DFT results

clinopyroxene manganese metagermanate, ISPIN = 1
functional: DFT (PBEsol)
energy relative to the ferromagnetic start: 1145 meV per Mn atom